DFT results

TeSe2 (C2/m) was studied in optB86b-vdW, where its formation energy equals -0.01 eV per atom.
Within r²SCAN, IrGaGe (No. 129) (non-spin-polarized) is found to have a formation energy of -0.23 eV per atom.
Within r²SCAN, LuNi2Pb (No. 225) is found to have a formation energy of -0.24 eV per atom.
Within r²SCAN, VWP2 (No. 164) is found to have a formation energy of -0.67 eV per atom.
HfPd3 (P63/mmc) was studied in r²SCAN, where its formation energy equals -0.86 eV per atom.
KCdAs (No. 129) was studied in r2SCAN+rVV10, where its formation energy equals -0.56 eV per atom.
Within r²SCAN, BaPd2Pb2 (No. 139) is found to have a formation energy of -0.57 eV per atom.
Ca2PtBi (P4/mmm) was studied in GGA-PBE, where its formation energy equals -0.70 eV per atom.